Calculated properties

## Ga₂Mn₂Zn (C2/m, no. 12)
r2SCAN results
first-neighbor distance r(Zn–Ga): 2.48 Å
NN Mn–Mn separation: 2.65 Å

## Ag₂IrMg₄ (R3̄m, no. 166)
r2SCAN results
first-neighbor distance r(Mg–Ag): 2.69 Å
first-neighbor distance r(Mg–Ir): 2.76 Å